Calculated properties

tetragonal BeAm₂Si₂O₇ [P4̄2₁m, tetragonal] by r2SCAN shifted to the HSE06 gap => calculated onset above band gap 0.35 eV, onset of direct absorption at 10 per μm 2.78 eV, direct absorption at 589 nm 1.6 per μm, efficiency of an ideal solar cell 0.5 μm thick by direct absorption 19.7 %
monoclinic Ba₂GeTe₂S₂ [P2₁/m, monoclinic] by r2SCAN+rVV10 shifted to the HSE06 gap => calculated onset above band gap 0.71 eV, onset of direct absorption at 10 per μm 2.68 eV, direct absorption at 589 nm 0.35 per μm, efficiency of an ideal solar cell 0.5 μm thick by direct absorption 13.7 %
orthorhombic Y₂TeSe₂ [Immm, orthorhombic] by r2SCAN+rVV10 shifted to the HSE06 gap => calculated onset above band gap 0.43 eV, onset of direct absorption at 10 per μm 2.79 eV, direct absorption at 589 nm 0.00 per μm, efficiency of an ideal solar cell 0.5 μm thick by direct absorption 8.8 %
monoclinic PbCd₂Ni₂O₆ [C2/m, monoclinic] by r2SCAN+U shifted to the HSE06 gap => calculated onset above band gap 1.15 eV, onset of direct absorption at 10 per μm 3.33 eV, direct absorption at 589 nm 0.15 per μm, efficiency of an ideal solar cell 0.5 μm thick by direct absorption 7.5 %
triclinic C₂₀H₁₆Cu₂N₄O₂₁V₈ [P1̄, triclinic] by r2SCAN+rVV10 shifted to the HSE06 gap => calculated onset above band gap 0.11 eV, onset of direct absorption at 10 per μm 2.14 eV, direct absorption at 589 nm 7.8 per μm, efficiency of an ideal solar cell 0.5 μm thick by direct absorption 19.1 %
Ca2MnSbO6 [P21/m] by r2SCAN+U shifted to the HSE06 gap => calculated onset above band gap 0.30 eV, onset of direct absorption at 10 per μm 3.38 eV, direct absorption at 589 nm 0.00 per μm, efficiency of an ideal solar cell 0.5 μm thick by direct absorption 8.6 %
tetragonal Cs₂UTeI₅ [I4mm, tetragonal] by r2SCAN+U shifted to the HSE06 gap => calculated onset above band gap 0.07 eV, onset of direct absorption at 10 per μm 1.74 eV, direct absorption at 589 nm 0.90 per μm, efficiency of an ideal solar cell 0.5 μm thick by direct absorption 29.8 %
bromide of Millon's base (Hg₂NBr) by r2SCAN+rVV10 shifted to the HSE06 gap => calculated onset above band gap 1.01 eV, onset of direct absorption at 10 per μm 3.81 eV, direct absorption at 589 nm 0.00 per μm, efficiency of an ideal solar cell 0.5 μm thick by direct absorption 2.8 %
orthorhombic Ca₃CoN₃ [Cmcm, orthorhombic] by r2SCAN shifted to the HSE06 gap => calculated onset above band gap 0.00 eV, direct absorption at 589 nm 12 per μm, efficiency of an ideal solar cell 0.5 μm thick by direct absorption 32.7 %
monoclinic Cu₂ZrTeS₂ [C2/m, monoclinic] by r2SCAN shifted to the HSE06 gap => calculated onset above band gap 0.22 eV, onset of direct absorption at 10 per μm 1.37 eV, direct absorption at 589 nm 16 per μm, efficiency of an ideal solar cell 0.5 μm thick by direct absorption 19.0 %
monoclinic Sr₂MnNbO₆ [C2/c, monoclinic] by r2SCAN+U shifted to the HSE06 gap => calculated onset above band gap 0.13 eV, onset of direct absorption at 10 per μm 3.16 eV, direct absorption at 589 nm 0.00 per μm, efficiency of an ideal solar cell 0.5 μm thick by direct absorption 6.6 %
monoclinic Tl₃Ni₂PaO₆ [C2/m, monoclinic] by r2SCAN+U shifted to the HSE06 gap => calculated onset above band gap 0.48 eV, onset of direct absorption at 10 per μm 2.16 eV, direct absorption at 589 nm 7.6 per μm, efficiency of an ideal solar cell 0.5 μm thick by direct absorption 19.8 %
monoclinic Zn₃AsAt₃ [Pm, monoclinic] by r2SCAN+rVV10 shifted to the HSE06 gap => calculated onset above band gap 0.06 eV, onset of direct absorption at 10 per μm 3.06 eV, direct absorption at 589 nm 2.4 per μm, efficiency of an ideal solar cell 0.5 μm thick by direct absorption 23.2 %
triclinic GaSe₂ [P1, triclinic] by r2SCAN+rVV10 shifted to the HSE06 gap => calculated onset above band gap 0.07 eV, onset of direct absorption at 10 per μm 2.55 eV, direct absorption at 589 nm 4.8 per μm, efficiency of an ideal solar cell 0.5 μm thick by direct absorption 27.4 %
triclinic CsAg₃F₆ [P1, triclinic] by r2SCAN shifted to the HSE06 gap => calculated onset above band gap 0.03 eV, onset of direct absorption at 10 per μm 2.39 eV, direct absorption at 589 nm 0.00 per μm, efficiency of an ideal solar cell 0.5 μm thick by direct absorption 18.1 %
monoclinic K₃Sr₂TcO₆ [C2/m, monoclinic] by r2SCAN shifted to the HSE06 gap => calculated onset above band gap 0.02 eV, onset of direct absorption at 10 per μm 1.87 eV, efficiency of an ideal solar cell 0.5 μm thick by direct absorption 10.8 %
Mg2In2S5 [R3m] by r2SCAN+rVV10 shifted to the HSE06 gap => calculated onset above band gap 0.35 eV, onset of direct absorption at 10 per μm 2.80 eV, direct absorption at 589 nm 0.43 per μm, efficiency of an ideal solar cell 0.5 μm thick by direct absorption 16.0 %
monoclinic Rb₄CuAuP₂ [C2/m, monoclinic] by r2SCAN+rVV10 shifted to the HSE06 gap => calculated onset above band gap 0.53 eV, onset of direct absorption at 10 per μm 2.47 eV, direct absorption at 589 nm 0.51 per μm, efficiency of an ideal solar cell 0.5 μm thick by direct absorption 19.2 %
rhombohedral Na₂AgInBr₆ [R3, rhombohedral] by r2SCAN+rVV10 shifted to the HSE06 gap => calculated onset above band gap 0.39 eV, onset of direct absorption at 10 per μm 3.52 eV, direct absorption at 589 nm 0.00 per μm, efficiency of an ideal solar cell 0.5 μm thick by direct absorption 5.2 %
orthorhombic CsAuNpS₃ [Cmcm, orthorhombic] by r2SCAN+rVV10 shifted to the HSE06 gap => calculated onset above band gap 0.11 eV, onset of direct absorption at 10 per μm 2.25 eV, direct absorption at 589 nm 2.6 per μm, efficiency of an ideal solar cell 0.5 μm thick by direct absorption 21.5 %
tetragonal BiZnO₂F [P4mm, tetragonal] by r2SCAN shifted to the HSE06 gap + SOC => calculated onset above band gap 1.19 eV, onset of direct absorption at 10 per μm 4.35 eV, direct absorption at 589 nm 0.00 per μm, efficiency of an ideal solar cell 0.5 μm thick by direct absorption 0.5 %
monoclinic K₂PbRh₂O₆ [C2/m, monoclinic] by r2SCAN shifted to the HSE06 gap => calculated onset above band gap 0.39 eV, onset of direct absorption at 10 per μm 2.80 eV, direct absorption at 589 nm 0.00 per μm, efficiency of an ideal solar cell 0.5 μm thick by direct absorption 6.6 %
monoclinic IrSn₃S [C2/c, monoclinic] by r2SCAN shifted to the HSE06 gap => calculated onset above band gap 0.51 eV, onset of direct absorption at 10 per μm 1.31 eV, direct absorption at 589 nm 41 per μm, efficiency of an ideal solar cell 0.5 μm thick by direct absorption 9.8 %
rhombohedral K₃TaPo₃Se [R3m, rhombohedral] by r2SCAN+rVV10 shifted to the HSE06 gap => calculated onset above band gap 0.03 eV, onset of direct absorption at 10 per μm 2.16 eV, direct absorption at 589 nm 7.9 per μm, efficiency of an ideal solar cell 0.5 μm thick by direct absorption 28.8 %
triclinic Ag₃AuIn₃O₈ [P1̄, triclinic] by r2SCAN shifted to the HSE06 gap => calculated onset above band gap 0.19 eV, onset of direct absorption at 10 per μm 1.63 eV, direct absorption at 589 nm 1.6 per μm, efficiency of an ideal solar cell 0.5 μm thick by direct absorption 26.6 %
monoclinic CuUCl₆ [Cm, monoclinic] by r2SCAN+rVV10 shifted to the HSE06 gap => calculated onset above band gap 0.03 eV, onset of direct absorption at 10 per μm 2.61 eV, direct absorption at 589 nm 0.00 per μm, efficiency of an ideal solar cell 0.5 μm thick by direct absorption 11.2 %
monoclinic RhSnTe [P2₁/c, monoclinic] by r2SCAN shifted to the HSE06 gap => calculated onset above band gap 0.32 eV, onset of direct absorption at 10 per μm 1.08 eV, direct absorption at 589 nm 44 per μm, efficiency of an ideal solar cell 0.5 μm thick by direct absorption 12.3 %
Ba3MgNp2O9 [P-3m1] by r2SCAN shifted to the HSE06 gap => calculated onset above band gap 0.04 eV, onset of direct absorption at 10 per μm 3.28 eV, direct absorption at 589 nm 0.00 per μm, efficiency of an ideal solar cell 0.5 μm thick by direct absorption 8.7 %
monoclinic Tl₄O₃ [P2₁/m, monoclinic] by r2SCAN+rVV10 shifted to the HSE06 gap => calculated onset above band gap 0.77 eV, onset of direct absorption at 10 per μm 2.33 eV, direct absorption at 589 nm 3.1 per μm, efficiency of an ideal solar cell 0.5 μm thick by direct absorption 16.1 %
hexagonal ordered Cs₂.₅Na₀.₅As [P6₃/mmc, hexagonal] by r2SCAN+rVV10 shifted to the HSE06 gap => calculated onset above band gap 0.42 eV, onset of direct absorption at 10 per μm 1.51 eV, direct absorption at 589 nm 13 per μm, efficiency of an ideal solar cell 0.5 μm thick by direct absorption 11.2 %
orthorhombic HfP₂Se₆ [Fdd2, orthorhombic] by r2SCAN+rVV10 shifted to the HSE06 gap => calculated onset above band gap 0.08 eV, onset of direct absorption at 10 per μm 2.95 eV, direct absorption at 589 nm 0.00 per μm, efficiency of an ideal solar cell 0.5 μm thick by direct absorption 9.3 %
monoclinic Tl₃YU₂Te₆ [C2/m, monoclinic] by r2SCAN+rVV10 shifted to the HSE06 gap => calculated onset above band gap 0.14 eV, onset of direct absorption at 10 per μm 1.51 eV, direct absorption at 589 nm 14 per μm, efficiency of an ideal solar cell 0.5 μm thick by direct absorption 28.7 %